- TiRu2Al (P4/mmm): PET-OMat-S (machine-learned potential) cell volume 56.45 Å³, number of atoms in the cell 4
- tetragonal Hf16Ag8SiTe7 (P4mm): r2SCAN conventional cell volume 719.0 Å³, number of formula units Z 1
- LiC (Immm): PBE unit-cell volume 94.10 Å³, number of formula units Z 4
- orthorhombic Sc2WN4 (Fddd): r2SCAN cell volume V 724.5 Å³, number of formula units Z 8
- orthorhombic Ru2Si (Pnma): PET-OMat-S (machine-learned potential) conventional cell volume 158.9 Å³, number of atoms in the cell 12
- orthorhombic K2MgZnAu2Se4 (C222): PBEsol cell volume 520.4 Å³, number of formula units Z 2, volume per atom 26.02 Å³
- Ag5IO6 (R-3c): r2SCAN+D4 unit cell volume (hexagonal axes, 72 atoms) 968.4 Å³, volume per atom 13.45 Å³
- monoclinic K5AuBr4 (C2/m): r2SCAN volume of the conventional unit cell (Z = 2) 726.7 Å³
- monoclinic PtIrPd2Ge2Si2 (Pm): PBEsol cell volume V 121.3 Å³, number of atoms in the cell 8
- trigonal CoSb2O6 (P-31m): r2SCAN+U unit cell volume (Z = 1) 104.7 Å³
- orthorhombic InNbO4 (Cmmm): MACE-MPA-0 (machine-learned potential) unit-cell volume (Z = 2) 155.6 Å³
- hexagonal Ni2BiSb (P-6m2): r2SCAN unit cell volume 72.76 Å³, number of formula units Z 1
- Nb2AlC MAX phase: PBEsol unit cell volume 114.5 Å³, number of atoms in the cell 8
- monoclinic TaTiAl8 (P2/m): PET-OMAD-S (machine-learned potential) unit-cell volume 163.3 Å³, number of atoms in the cell 10, volume per atom 16.33 Å³
- monoclinic Au2AgCu2Zn2 (C2/m): PBEsol unit cell volume 200.7 Å³, number of atoms in the cell 14
- cubic MgIn2ZnF6 (Fm-3m): vdW-DF2 unit cell volume (40 atoms) 595.4 Å³
- tetragonal CuAl2O4 (I41/amd): r2SCAN unit-cell volume 261.2 Å³, number of atoms in the cell 28
- rhombohedral Sc4Ag2ZnAl (R-3m): PBEsol conventional cell volume (hexagonal axes, 24 atoms) 457.6 Å³
- rhombohedral PdPtF6 (R-3): PBEsol volume of the unit cell (hexagonal axes) 321.6 Å³, number of formula units Z 3, volume per atom 13.40 Å³
- tetragonal Ti4IrAg (P4/mmm): r2SCAN unit cell volume (Z = 1) 97.85 Å³
- hexagonal Ga2SeS (P-6m2): PBE+D4 cell volume (8 atoms) 182.4 Å³
- orthorhombic NiGe2 (Pnnm): HSE06 unit-cell volume 91.11 Å³, number of formula units Z 2
- orthorhombic RhNbO4 (Cmmm): PBEsol volume of the conventional unit cell (12 atoms) 131.9 Å³
- rhombohedral BiAlSb2Te6 (R3m): r2SCAN+D3(BJ) unit cell volume (hexagonal axes, 30 atoms) 953.9 Å³